1. MgAuZn2Se4 in I-42m, tetragonal, -1.2% biaxial strain in the (001) plane: LDA density of states within about 0.2 eV of the Fermi level 0.553 states/eV per atom
2. BaPtSi3 in I4mm: GGA-PBEsol (remark: without LO-TO splitting) highest zone-center phonon frequency 342 cm-1